DFT results

## Mg<sub>3</sub>Al<sub>14</sub>O<sub>24</sub> (Cm), oxygen vacancy, 2a site at (0.27, 0, 0.63)
r2SCAN with HSE06 band edges results
remark: further charges may be stable
unpaired electrons (charge +2): 0.00
unpaired electrons (charge +1): 1
unpaired electrons (charge 0): 0.00

## monoclinic yttrium(III) oxide (C2/m), magnesium-for-yttrium substitution, Wyckoff 4i, at 0.47 0 0.19 in direct coordinates
r2SCAN with HSE06 band edges results
unpaired electrons (charge +1): 0.00
unpaired electrons (charge 0): 1
unpaired electrons (charge -1): 0.00

## Ca<sub>5</sub>Bi<sub>3</sub>F (I4/mcm), bismuth-on-fluorine antisite defect
r2SCAN+rVV10 with HSE06 band edges results
remark: further charges may be stable
unpaired electrons (charge 0): 0.00
unpaired electrons (charge -1): 1

## Zn<sub>4</sub>TeSe<sub>3</sub> (P-43m), tellurium self-interstitial
r2SCAN+rVV10 with HSE06 band edges results
unpaired electrons (charge +2): 0.00
unpaired electrons (charge +1): 1
unpaired electrons (charge 0): 0.00

## Ti<sub>3</sub>Sn<sub>7</sub>O<sub>20</sub> (Cmmm), tin vacancy, at fractional coordinates (0, 0.5, 0.1), position 4l
r2SCAN with HSE06 band edges results
unpaired electrons (charge +1): 1
unpaired electrons (charge 0): 0.00
unpaired electrons (charge -1): 1
unpaired electrons (charge -2): 0.00
unpaired electrons (charge -4): 0.00

## BaGe2 (Pnma), Al on Ge's site, site 4c at 0.42 0.25 0.59
r2SCAN with HSE06 band edges results
unpaired electrons (charge 0): 1
unpaired electrons (charge -1): 0.00

## vanadyl trifluoride (VOF<sub>3</sub>) (P2<sub>1</sub>/c), fluorine self-interstitial
r2SCAN+rVV10 with HSE06 band edges results
unpaired electrons (charge +1): 0.00
unpaired electrons (charge 0): 1
unpaired electrons (charge -1): 0.00

## Ag2Al2TeSe3 (C2), Fe on Al's site
r2SCAN+rVV10 with HSE06 band edges results
unpaired electrons (charge 0): 5
unpaired electrons (charge -1): 4

## Ba<sub>2</sub>HfO<sub>4</sub> (I4/mmm), potassium-for-barium substitution
r2SCAN with HSE06 band edges results
unpaired electrons (charge +1): 0.00
unpaired electrons (charge 0): 1
unpaired electrons (charge -1): 0.00

## Sr<sub>2</sub>PO<sub>3</sub>N (Pnma), lithium-for-strontium substitution, crystallographic site 4c, frac. coords. [0.16, 0.25, 0.58]
r2SCAN with HSE06 band edges results
remark: further charges may be stable
unpaired electrons (charge 0): 1
unpaired electrons (charge -1): 0.00

## Na2Se3 (Pnma), O on Se's site, site 4c at 0.25 0.25 0.84
r2SCAN with HSE06 band edges results
remark: further charges may be stable
unpaired electrons (charge +1): 1
unpaired electrons (charge 0): 0.00

## K<sub>3</sub>ErSi<sub>3</sub>O<sub>8</sub>(OH)<sub>2</sub> (Pnma), silicon self-interstitial
r2SCAN with HSE06 band edges results
remark: further charges may be stable
unpaired electrons (charge +4): 0.00
unpaired electrons (charge +2): 0.00
unpaired electrons (charge +1): 1
unpaired electrons (charge 0): 0.00

## strontium nitride fluoride (Sr<sub>2</sub>NF) (Fd-3m), lithium-for-strontium substitution
r2SCAN with HSE06 band edges results
remark: further charges may be stable
unpaired electrons (charge 0): 1
unpaired electrons (charge -1): 0.00

## Ca<sub>4</sub>Al<sub>2</sub>Si<sub>2</sub>O<sub>11</sub> (C2), titanium-for-aluminum substitution
r2SCAN with HSE06 band edges results
unpaired electrons (charge +1): 0.00
unpaired electrons (charge 0): 1
unpaired electrons (charge -1): 2
unpaired electrons (charge -2): 1
unpaired electrons (charge -3): 2

## orthorhombic magnesium germanium nitride (Pna2<sub>1</sub>), nitrogen self-interstitial
r2SCAN with HSE06 band edges results
unpaired electrons (charge +3): 0.00
unpaired electrons (charge +2): 1
unpaired electrons (charge +1): 0.00
unpaired electrons (charge 0): 1
unpaired electrons (charge -1): 0.00

## HgGa<sub>4</sub>P<sub>4</sub>Se (R3m), nickel-for-gallium substitution, 3a site at (0, 0, 0.59)
r2SCAN with HSE06 band edges results
unpaired electrons (charge 0): 3
unpaired electrons (charge -1): 2
unpaired electrons (charge -2): 1

## Rb<sub>2</sub>Cd(SeO<sub>3</sub>)<sub>2</sub> (R-3m), nitrogen-for-oxygen substitution
r2SCAN with HSE06 band edges results
unpaired electrons (charge +1): 0.00
unpaired electrons (charge 0): 1
unpaired electrons (charge -1): 0.00

## PdSe2 (P21/c), P on Se's site
r2SCAN+rVV10 with HSE06 band edges results
remark: further charges may be stable
unpaired electrons (charge 0): 1
unpaired electrons (charge -1): 0.00

## Li<sub>2</sub>C<sub>6</sub>H<sub>4</sub>O<sub>8</sub>S<sub>2</sub>·2H<sub>2</sub>O (P-1), nitrogen-for-oxygen substitution, Wyckoff 2i, at 0.11 0.86 0.65 in direct coordinates
r2SCAN+rVV10 with HSE06 band edges results
remark: further charges may be stable
unpaired electrons (charge 0): 1
unpaired electrons (charge -1): 0.00

## polar orthorhombic zirconium oxide, ruthenium-for-zirconium substitution
r2SCAN with HSE06 band edges results
unpaired electrons (charge +3): 1
unpaired electrons (charge +2): 2
unpaired electrons (charge +1): 3
unpaired electrons (charge 0): 2
unpaired electrons (charge -1): 1

## orthorhombic zinc silicon nitride, silicon vacancy
r2SCAN with HSE06 band edges results
remark: further charges may be stable
unpaired electrons (charge +4): 0.00
unpaired electrons (charge +3): 1
unpaired electrons (charge +2): 0.00
unpaired electrons (charge +1): 1
unpaired electrons (charge 0): 0.00
unpaired electrons (charge -3): 1

## ScAl<sub>3</sub>N<sub>4</sub> (Cm), aluminum self-interstitial
r2SCAN with HSE06 band edges results
unpaired electrons (charge +3): 0.00
unpaired electrons (charge +2): 1
unpaired electrons (charge +1): 0.00
unpaired electrons (charge 0): 1

## KBi4F13 (I-4), K vacancy
r2SCAN with HSE06 band edges results
remark: further charges may be stable
unpaired electrons (charge 0): 1
unpaired electrons (charge -1): 0.00

## CsGaSe3 (P21/c), Ga vacancy
r2SCAN+rVV10 with HSE06 band edges results
remark: further charges may be stable
unpaired electrons (charge +1): 0.00
unpaired electrons (charge 0): 1
unpaired electrons (charge -1): 0.00

## cadmium carbodiimide (CdCN<sub>2</sub>) (R-3m), yttrium-for-cadmium substitution
r2SCAN with HSE06 band edges results
unpaired electrons (charge +1): 0.00
unpaired electrons (charge 0): 1
unpaired electrons (charge -1): 0.00

## Dion–Jacobson layered perovskite CsBa<sub>2</sub>Ta<sub>3</sub>O<sub>10</sub>, tantalum self-interstitial
r2SCAN with HSE06 band edges results
remark: further charges may be stable
unpaired electrons (charge +5): 0.00
unpaired electrons (charge +4): 1

## Ba<sub>3</sub>InSe<sub>4</sub>Br (I4/mcm), magnesium-for-indium substitution
r2SCAN+rVV10 with HSE06 band edges results
unpaired electrons (charge +1): 0.00
unpaired electrons (charge 0): 1
unpaired electrons (charge -1): 0.00

## BaSr4Au2O8 (I4/mmm), V on Sr's site
r2SCAN with HSE06 band edges results
unpaired electrons (charge +3): 0.00
unpaired electrons (charge +1): 0.00
unpaired electrons (charge 0): 1
unpaired electrons (charge -1): 0.00
unpaired electrons (charge -3): 0.00

## Bi3In5S12 (C2/m), interstitial S
r2SCAN with HSE06 band edges results
remark: further charges may be stable
unpaired electrons (charge +5): 1
unpaired electrons (charge +4): 0.00
unpaired electrons (charge +2): 0.00
unpaired electrons (charge 0): 0.00
unpaired electrons (charge -2): 0.00

## ScAlN<sub>2</sub> (Pmc2<sub>1</sub>), aluminum-on-nitrogen antisite defect, 2a site at (0, 0.18, 0.56)
r2SCAN with HSE06 band edges results
remark: further charges may be stable
unpaired electrons (charge +4): 0.00
unpaired electrons (charge +3): 1
unpaired electrons (charge +2): 0.00
unpaired electrons (charge 0): 0.00
unpaired electrons (charge -1): 1
unpaired electrons (charge -2): 0.00

## Mg3ZnO4 (Cmmm), interstitial Zn
r2SCAN with HSE06 band edges results
remark: further charges may be stable
unpaired electrons (charge +2): 0.00
unpaired electrons (charge +1): 1

## SrLaInO<sub>4</sub> (Pca2<sub>1</sub>), oxygen vacancy, 4a site at (0.03, 0.46, 0.78)
r2SCAN with HSE06 band edges results
remark: further charges may be stable
unpaired electrons (charge +2): 0.00
unpaired electrons (charge +1): 1
unpaired electrons (charge 0): 0.00